Calculated properties

* Ca2Mg2AsSe2Cl in Imm2: r²SCAN lowest q = 0 optical phonon frequency ν_opt (minus sign if imaginary) -39.42 1/cm, mean clamped-ion dielectric constant 5.649, static refractive index n(0) averaged over directions 2.377
* ScNbCo in C2/m: r²SCAN abs. cross section per particle volume (small sphere in water, 400–700 nm) 11 μm²/μm³, abs. cross section per particle volume (small sphere in water, 700–1350 nm) 4.5 μm²/μm³
* amorphous Hf57Al23Mg20 oxide: r²SCAN+rVV10 (remark: a learned potential made the glass) mass density 7.31 g/cm^3
* kesterite Ag2ZnGeS4 in I-4, Zn vacancy, in the growth that favours it most: r²SCAN with HSE06 band edges defect formation energy of the +2 charge state for EF at the valence band edge 1.18 eV, defect formation energy of the 0 charge state for EF at the valence band edge 1.64 eV, defect formation energy of the -2 charge state for EF at the valence band edge 2.95 eV
* AlAs₂GaPt₁₀ in I4/mmm, No. 139: PBEsol lowest q = 0 optical phonon frequency ν_opt (minus sign if imaginary) 19.89 1/cm
* SnIn4Te7 in P-3m1: rVV10 lowest q = 0 optical phonon frequency ν_opt (minus sign if imaginary) -29.25 1/cm
* CaO₈Ti₄ in P1̄, No. 2: r²SCAN+U distance to the convex hull 76 meV/atom, ρ 3.45 g/cm^3
* S₄Te₂VZr₂, Cl on the Te site (next to 2 V and 1 Zr) in a sheet, 1 in every 6 substituted: r²SCAN lattice parameter along the a axis 3.642 Å, b-axis length 19.18 Å, separation of the outermost nuclei along the surface normal 3.869 Å, average distance from the dopant site to its 3 nearest neighbors 2.668 Å, ΔA_atom/A_atom 0.413 %
* CuMnS₃Tl in P2₁/m, No. 11: r²SCAN average volume per atom 20.4 Å³ per atom
* GaNi₅Pt₂Si₂ in P4/mbm, No. 127: r²SCAN D(EF) with spin-orbit interaction 0.42 per eV per atom
* BiInMg₁₄ in P4/mmm, No. 123, neutral Bi-on-Mg antisite defect (site 3 of 5), 32-atom host supercell, chemical potentials taken from the elemental phases: r²SCAN+D3(BJ) (remark: doubtful: it includes the strain energy of another functional's geometry) E_f 0.27 eV
* (101) La₂O₂Te surface in I4/mmm, No. 139, La-terminated, with O beneath: r²SCAN height of occupied surface states above the valence-band maximum (VBM) 0.14 eV, energy separation of unfilled surface states below the conduction-band bottom 0.30 eV, direction-averaged surface stress (tensile positive) 0.4 N/m